Computed values

Sr2PbZrO6 (space group P21/c) | r2SCAN meta-GGA | upper limit of the phonon spectrum 713 cm-1 | first moment of the normalized phonon density of states 284 cm-1 | θD (from mean phonon frequency) 545 K | largest phonon band gap 101 cm-1 | energy of zero-point lattice vibrations 52.8 meV per atom | mass-specific isochoric heat capacity at 298 K 0.365 kJ/(kg K)
CrTiMoO6 (space group P42nm) | r2SCAN+U | upper limit of the phonon spectrum 800 cm-1 | first moment of the normalized phonon density of states 395 cm-1 | θD (from mean phonon frequency) 758 K | largest phonon band gap 35 cm-1 | energy of zero-point lattice vibrations 73.4 meV per atom | mass-specific isochoric heat capacity at 298 K 0.564 kJ/(kg K)